DFT results

Compound  Symmetry  Theory  Result
Sc₂CoCuSn₂  Pmc2₁  DFT (r2SCAN)  rigidity modulus 45 GPa; modulus of elasticity 117 GPa
Sr₃Zn₂Sn₂  Immm  DFT (r2SCAN)  rigidity modulus 25.7 GPa; modulus of elasticity 62.9 GPa; negative ratio of transverse to axial strain 0.23; density 4.83 g/cc; bulk modulus −V(∂P/∂V) 37.8 GPa; universal anisotropy index A^U 0.29